Computed values

Experimentally, RbCaF3 (Pm-3m) has a bulk modulus of 50.33 GPa (cubic perovskite, 298 K, adiabatic, from single-crystal elastic constants, ultrasonic pulse). Within B3LYP, cubic perovskite rubidium calcium trifluoride is found to have a bulk modulus of 49 GPa. Ti2IrZn [P4/mmm] was studied in r2SCAN, where its bulk modulus equals 180 GPa. Within r2SCAN, Zn(H2PO2)2·H2O [#14] is found to have a bulk modulus of 35 GPa. Within r2SCAN, Ba2BiAlS5 [Pnma] is found to have a bulk modulus of 33 GPa.